With GGA-PBEsol, we obtain for La₃Rh₂ZnGa₂ [#38] a unit-cell volume of 355.3 Å³ and a number of atoms in the cell of 16.
With LDA, we obtain for ZrCo₃B [#221] a unit-cell volume (5 atoms) of 54.62 Å³ and a volume per atom of 10.92 Å³.
Calculations on Al3BP2As2 [Pmm2] with r²SCAN yield a unit-cell volume of 154.9 Å³, a number of atoms in the cell of 8 and a volume per atom of 19.36 Å³.
Calculations on GaB₅N₃P₃ [#187] with rev-vdW-DF2 yield a unit-cell volume (Z = 1) of 159.4 Å³.
Calculations on ZrPd4Pt4 [Cm] with r²SCAN+SOC yield a unit-cell volume (18 atoms) of 279.6 Å³.
Calculations on CoPt₂Ni [#65] with GGA-PBEsol yield a unit-cell volume of 103.1 Å³ and a number of atoms in the cell of 8.
Calculations on BaSr₂Mg₂In₂ [#166] with GGA-PBEsol yield a unit-cell volume (hexagonal axes, 21 atoms) of 721.6 Å³.
Calculations on Cu2AgVTe4 [P-42m] with AM05 yield a unit-cell volume of 219.9 Å³ and a number of formula units Z of 1.
With r²SCAN, we obtain for Ti3VO8 [C222] a unit-cell volume (Z = 2) of 271.4 Å³ and a volume per atom of 11.31 Å³.
With LDA, we obtain for SnGe [#216] a unit-cell volume of 225.2 Å³ and a number of formula units Z of 4.
With LDA, we obtain for L12 LuAl₃ a unit-cell volume of 69.47 Å³ and a number of formula units Z of 1.
Calculations on PtNiCu₂ [#160] with GGA-PBEsol yield a unit-cell volume (hexagonal axes) of 147.5 Å³ and a number of atoms in the cell of 12.